Computed values

| Formula | Space group | Theory | Result |
|---|---|---|---|
| MgAg2SnS4 | P-42m | r2SCAN+D3(BJ)-ATM | cell volume V (Z = 1) 188.4 Å³ |
| NbFeNiSi2 | No. 119 | r2SCAN | conventional cell volume (Z = 2) 127.4 Å³ |
| BaCdBiF | No. 129 | r2SCAN | volume of the unit cell 215.3 Å³; number of formula units Z 2 |
| ThCr2Si2-type SmIr2Si2 | - | PBEsol | unit cell volume 164.7 Å³; number of formula units Z 2; volume per atom 16.47 Å³ |
| YSc3In4O12 | No. 146 | PBE | unit-cell volume (hexagonal axes, 60 atoms) 774.6 Å³; volume per atom 12.91 Å³ |
| U4Co7Si6 | No. 229 | r2SCAN | unit cell volume (34 atoms) 518.8 Å³; volume per atom 15.26 Å³ |
| zinc blende magnesium selenide | No. 216 | LDA | unit cell volume (Z = 4) 202.5 Å³; volume per atom 25.31 Å³ |
| BeCdSn2As4 | I-42m | r2SCAN+rVV10 | unit cell volume (16 atoms) 395.2 Å³; volume per atom 24.70 Å³ |